{"compound": "monoclinic HLiO3PTl", "space_group": "#5", "method": "r2SCAN and r2SCAN+rVV10", "remark": "signs depend on the cell's orientation", "61 component of the linear electro-optic tensor r [pm/V]": 0.13, "63 component of the linear electro-optic tensor r [pm/V]": -0.08}
{"compound": "monoclinic CaLaMgO6Ta", "space_group": "#7", "method": "r2SCAN", "remark": "signs depend on the cell's orientation", "33 component of the linear electro-optic tensor r [pm/V]": -1.10, "62 component of the linear electro-optic tensor r [pm/V]": 0.96, "53 component of the linear electro-optic tensor r [pm/V]": 0.47, "21 component of the linear electro-optic tensor r [pm/V]": 0.18}
{"compound": "CdP2Sn chalcopyrite", "method": "r2SCAN and r2SCAN+rVV10", "remark": "signs depend on the cell's orientation", "63 component of the linear electro-optic tensor r [pm/V]": -4.10, "41 component of the linear electro-optic tensor r [pm/V]": -3.97}
{"compound": "tetragonal HgMgS2", "space_group": "#115", "method": "r2SCAN", "remark": "signs depend on the cell's orientation", "51 component of the linear electro-optic tensor r [pm/V]": 8.47, "13 component of the linear electro-optic tensor r [pm/V]": 4.35}
{"compound": "BaSi7P10", "space_group": "P1", "method": "r2SCAN", "remark": "signs depend on the cell's orientation", "33 component of the linear electro-optic tensor r [pm/V]": 1.70, "23 component of the linear electro-optic tensor r [pm/V]": -1.62, "42 component of the linear electro-optic tensor r [pm/V]": -1.62, "21 component of the linear electro-optic tensor r [pm/V]": -1.19, "63 component of the linear electro-optic tensor r [pm/V]": 0.99, "52 component of the linear electro-optic tensor r [pm/V]": 0.87}
{"compound": "orthorhombic MoTe4W", "space_group": "#35", "method": "r2SCAN and r2SCAN+rVV10", "remark": "signs depend on the cell's orientation", "23 component of the linear electro-optic tensor r [pm/V]": 0.69, "33 component of the linear electro-optic tensor r [pm/V]": 0.23, "42 component of the linear electro-optic tensor r [pm/V]": 0.22, "13 component of the linear electro-optic tensor r [pm/V]": -0.18, "51 component of the linear electro-optic tensor r [pm/V]": -0.16}
{"compound": "tetragonal AgAlMg2S4", "space_group": "#121", "method": "r2SCAN", "remark": "signs depend on the cell's orientation", "63 component of the linear electro-optic tensor r [pm/V]": 0.65, "41 component of the linear electro-optic tensor r [pm/V]": 0.51}
{"compound": "trigonal BaNbS6Ta", "space_group": "#143", "method": "r2SCAN and r2SCAN+rVV10", "remark": "signs depend on the cell's orientation", "33 component of the linear electro-optic tensor r [pm/V]": 12.6, "11 component of the linear electro-optic tensor r [pm/V]": -3.08, "51 component of the linear electro-optic tensor r [pm/V]": 0.86, "13 component of the linear electro-optic tensor r [pm/V]": -0.71, "22 component of the linear electro-optic tensor r [pm/V]": -0.33, "41 component of the linear electro-optic tensor r [pm/V]": -0.17}
{"compound": "hexagonal F14Sr4Zn3", "space_group": "#189", "method": "r2SCAN", "remark": "signs depend on the cell's orientation", "11 component of the linear electro-optic tensor r [pm/V]": -0.41}